Calculated properties

## H-type lanthanum disilicate
r2SCAN results
average linear thermal expansion coefficient at 300 K: 10.5 ×10⁻⁶ K⁻¹
average linear CTE (300–1000 K): 11.7 ×10⁻⁶ K⁻¹
direction-averaged linear thermal expansivity at 300 K from a full quasi-harmonic calculation: 11.1 ×10⁻⁶ K⁻¹
mean Gruneisen coefficient γ(300 K): 1.13
(∂P/∂T)_V at 300 K: 2.5 MPa/K
zero-point volume expansion: 0.72 % of volume

## SrSi2O5 in Cmce
r2SCAN results
average linear thermal expansion coefficient at 300 K: 9.6 ×10⁻⁶ K⁻¹
average linear CTE (300–1000 K): 11.2 ×10⁻⁶ K⁻¹
direction-averaged linear thermal expansivity at 300 K from a full quasi-harmonic calculation: 10.5 ×10⁻⁶ K⁻¹
mean Gruneisen coefficient γ(300 K): 1.35
(∂P/∂T)_V at 300 K: 3.5 MPa/K
zero-point volume expansion: 0.84 % of volume